Calculated properties

Task: estimate the PBEsol result for tetragonal BaPbO3.
Answer: conventional cell volume 312.4 Å³ and number of formula units Z 4

Task: estimate the r2SCAN result for Sn5S2Se3 [R-3m, rhombohedral].
Answer: conventional cell volume (hexagonal axes) 784.1 Å³, number of formula units Z 3 and volume per atom 26.14 Å³

Task: estimate the r2SCAN result for the scandium nitride Sc2N [R-3m, rhombohedral].
Answer: conventional cell volume (hexagonal axes, 18 atoms) 289.6 Å³

Task: estimate the r2SCAN result for Li2SiS3 [Cmc21, orthorhombic].
Answer: conventional cell volume (Z = 4) 469.7 Å³

Q: What does HSE06 give for the indium gallium phosphide In4GaP5 [I-4, tetragonal]?
A: The conventional cell volume (20 atoms) is 490.6 Å³.

Q: What does CHGNet 0.3.0 (machine-learned potential) give for the calcium manganese oxide Ca2MnO3 [Immm, orthorhombic]?
A: The conventional cell volume (Z = 2) is 164.5 Å³.

Q: What does PET-OMat-S+D3(BJ) (machine-learned potential) give for the yttrium chloride YCl3 [P63/m, hexagonal]?
A: The conventional cell volume (Z = 2) is 186.3 Å³.

Task: estimate the PET-OMat-S (machine-learned potential) result for RuRhNi intermetallic [P3m1, trigonal].
Answer: conventional cell volume (Z = 1) 39.10 Å³ and volume per atom 13.03 Å³